Computed values

When triclinic Bi2 Ca1 F12 [P-1] is calculated with r2SCAN+rVV10, the shear modulus is 9.6 GPa, the Young's modulus is 24.8 GPa, the Poisson ratio is 0.29, the density is 5.17 g/cm³, the hydrostatic bulk modulus is 19.1 GPa and the universal anisotropy index is 2.0.
When WFeGe [F-43m] is calculated with r2SCAN+rVV10, the shear modulus is 121 GPa and the Young's modulus is 311 GPa.
We ran r2SCAN on orthorhombic Ba1 Co2 Sn8 [Cccm] and found that its shear modulus is 29.0 GPa, its Young's modulus is 74.4 GPa, its Poisson ratio is 0.28, its density is 7.35 g/cm³, its hydrostatic bulk modulus is 56.8 GPa and its universal anisotropy index is 0.40.
When Ca4YAu5 [P4/mmm] is calculated with r2SCAN, the shear modulus is 22.9 GPa, the Young's modulus is 61.0 GPa, the Poisson ratio is 0.33, the density is 8.75 g/cm³, the hydrostatic bulk modulus is 60.3 GPa and the universal anisotropy index is 0.05.